Simulation summary

At the HSE level, O8SiSn6 (F-43m, cubic) shows a conventional cell volume of 1118 Å³, a number of atoms in the cell of 60 and a volume per atom of 18.64 Å³.
According to PET-OMat-S (machine-learned potential), Li3NbS3Te (R3m, rhombohedral) has a conventional cell volume (hexagonal axes) of 714.0 Å³ and a number of atoms in the cell of 24.
According to optB86b-vdW, SiSn9 (I-4, tetragonal) has a conventional cell volume of 679.8 Å³, a number of atoms in the cell of 20 and a volume per atom of 33.99 Å³.
At the PET-OMAD-S (machine-learned potential) level, Hf2NbSi4Ta3W2 (Pm, monoclinic) shows a conventional cell volume of 191.2 Å³, a number of formula units Z of 1 and a volume per atom of 15.93 Å³.
According to r²SCAN, CuGaPd2 (Cmcm, orthorhombic) has a conventional cell volume of 218.9 Å³ and a number of atoms in the cell of 16.
At the r2SCAN+D4 level, Pt2TeIBr (Imm2) shows a conventional cell volume of 286.3 Å³, a number of formula units Z of 2 and a volume per atom of 28.63 Å³.
At the GGA-PBEsol level, TaRh (P21/m) shows a conventional cell volume of 62.10 Å³ and a number of formula units Z of 2.
According to GGA-PBEsol, AsBa2BiO6 (Cmc21, orthorhombic) has a conventional cell volume (Z = 4) of 739.6 Å³.
According to PET-OMat-S (machine-learned potential), CoFeNiPt (Pmmm, orthorhombic) has a conventional cell volume of 49.57 Å³ and a number of atoms in the cell of 4.
According to GGA-PBE, Dy2ReOsB4 (Pmn21) has a conventional cell volume of 201.6 Å³ and a number of atoms in the cell of 16.
According to r²SCAN, AgCr2O8Y (I-4m2, tetragonal) has a conventional cell volume (Z = 2) of 320.4 Å³ and a volume per atom of 13.35 Å³.
At the GGA-PBEsol level, NiV2O6 (C2/m) shows a conventional cell volume of 220.9 Å³ and a number of atoms in the cell of 18.